CsC₂O₂ (C2/m, No. 12); r2SCAN; energy separation ΔE to the next valence band 0.49 eV
Ba₄Bi₂O (P2₁/m, No. 11); r2SCAN+rVV10; energy separation ΔE to the next valence band 0.00 eV